First-principles data

formula & symmetry & system & theory & remark & result \\
\hline
rutile TiO$_2$ & #136 & Fe$_\text{Ti}$ & r2SCAN with HSE06 band edges & further charges may be stable & 0–0 transition energy for electron capture starting from charge state 0 2.26 eV; relaxation energy for electron capture in charge state 0 1.14 eV; average phonon energy for electron capture in charge state 0 74 meV; S (Huang–Rhys, lower bound) for e⁻ capture at q = 0 15.3; classical NMP barrier (e⁻ capture, initial charge state 0) 0.28 eV; PL band maximum ħω_max for radiative capture of a CBM electron in charge state 0 1.13 eV \\
ErNiAl$_2$ & #63 & - & DFT-r2SCAN & - & average Bader volume of Er 16.4 Å^3; average Bader volume of Ni 26.2 Å^3; average Bader volume of Al 13.1 Å^3 \\